Calculated properties

According to PBE0, arsenic triiodide (AsI₃) in R3̄ has a unit cell volume (hexagonal axes) of 1161 Å³ and a number of formula units Z of 6. According to GGA-PBEsol, GaAl₃As₃Sb in R3m has a unit-cell volume (hexagonal axes) of 585.7 Å³ and a number of atoms in the cell of 24.